tetragonal Sc$_4$ZrIn$_3$ (I4/mmm) by r2SCAN -> net magnetization 0.0 Bohr magnetons per atom